tetragonal Hf₂Zr₂CN₂ (I4̄m2, tetragonal), (1+1) SL; r2SCAN; heat of formation: -1.43 eV per atom
monoclinic C₇H₅P (Pc, monoclinic), +0.5% uniaxial strain parallel to [010]; r2SCAN (remark: doubtful: the cell may not be fully relaxed); hole effective mass mh* harmonically averaged over directions: 3.195 m_0
rhombohedral Hf₄N₃ (R3m, rhombohedral); r2SCAN; magnetization M: 0.10 μB per atom
tetragonal TiCuAl₂ (P4/mmm, tetragonal); r2SCAN; average volume per atom: 14.4 Å³ per atom
BaTa2N4 (Cc); r2SCAN; bulk-to-shear modulus ratio: 1.93; P-wave velocity VP: 3.04 km s⁻¹; shear sound velocity: 1.68 km s⁻¹; average sound velocity: 1.88 km s⁻¹; T_Debye: 208 K; minimum phonon thermal conductivity: 0.49 W/mK
cubic ordered In₀.₈₇₅Al₀.₁₂₅ (Fm3̄m, cubic); HSE06 (remark: doubtful); density of electronic states g(E) within roughly 0.4 eV on either side of the Fermi level: 0.528 states/eV per atom
Sr3Mg2Cu2Sb4 (P-3m1); r2SCAN with spin–orbit coupling (remark: The undoped crystal's own electrons and holes change the coefficient by 10 μV/K or more up to 10¹⁸ per cm³ at 600 K and up to 10¹⁹ at 900 K, and the second set's often at heavier doping and lower temperature too. Those values hang on the gap, and on giving electrons and holes the same relaxation time. r2SCAN usually makes a gap too narrow. HSE06 gives these bands a gap of 0.60 eV); σaa/τ at zero doping and T = 300 K: 0.0045 ×10¹⁸ per Ω m s; σaa/τ at zero doping and T = 600 K: 0.33 ×10¹⁸ per Ω m s; σaa/τ at zero doping and T = 900 K: 1.6 ×10¹⁸ per Ω m s; intrinsic c-axis conductivity normalised by the relaxation time τ at 300 K: 0.00024 ×10¹⁸ per Ω m s; intrinsic c-axis conductivity normalised by the relaxation time τ at 600 K: 0.016 ×10¹⁸ per Ω m s; intrinsic c-axis conductivity normalised by the relaxation time τ at 900 K: 0.081 ×10¹⁸ per Ω m s
LaYCu2As4 (P4mm); r2SCAN; average atomic basin volume of lanthanum from Bader analysis: 21.2 Å^3; average atomic basin volume of yttrium from Bader analysis: 15.1 Å^3; average atomic basin volume of copper from Bader analysis: 13.1 Å^3; average atomic basin volume of arsenic from Bader analysis: 23.9 Å^3
rhombohedral Ag₂Ga₆Al (R3, rhombohedral); r2SCAN; unscreened plasma energy of the conduction electrons: 7.14 eV; minimum unscreened plasma energy over polarizations: 7.07 eV; lowest-energy plasmon: 13.01 eV; plasmonic figure of merit −ε′/ε″ at 633 nm: 1.3; solar energy absorption of an opaque layer: 16 %; T_vis of a 10 nm film: 11 %
monoclinic Ca₂PaIr₂ (C2/c, monoclinic); r2SCAN; Pa 6d PDOS per atom integrated over occupied states: 3.5; Pa 6d-band center vs. EF (occupied states): -2.71 eV; Pa 5f PDOS per atom integrated over occupied states: 1.7; Pa 5f-band center vs. EF (occupied states): -1.99 eV; Ir 5d PDOS per atom integrated over occupied states: 8.1; Ir 5d-band center vs. EF (occupied states): -3.01 eV
Pnma HfSi(110) on Pm-3m ThTe(110); r2SCAN+rVV10; ideal work of separation (W_sep): 2.11 J m-2; minimum atom–atom distance between film and substrate: 2.93 Å; ΔΦ (film relative to the substrate): 1.20 eV
tetragonal Fe₆Ga₂N (P4/mmm, tetragonal), (001) plane strained biaxially by +2.4%, remaining dimensions unchanged; r2SCAN; magnetization M: 1.69 μB per atom
monoclinic Ba₃Ca₂As₄ (C2/m, monoclinic); r2SCAN+rVV10; electronic density of states at the Fermi level N(EF): 0.029 per eV per atom
orthorhombic Ba₂La₂O₅ (Pnma, orthorhombic); r2SCAN; average volume per atom: 20.7 Å³ per atom
monoclinic K₃Cr₂P₃S₁₂ (P2₁/c, monoclinic), structure from r2SCAN with the rVV10 vdW correction; HSE06; computed direct band gap: 3.10 eV
In₀.₃₇₅Ga₀.₆₂₅As₀.₁₈₇₅Sb₀.₈₁₂₅/InAs₀.₆₂₅P₀.₀₆₂₅Sb₀.₃₁₂₅ heterojunction grown on InAs(001); HSE06 with spin–orbit coupling; conduction-band edge of the second layer above that of the first layer: -0.503 eV; valence-band edge of the first layer above that of the second layer: 0.291 eV; computed band gap Eg of the first layer: 0.279 eV; computed band gap Eg of the second layer: 0.067 eV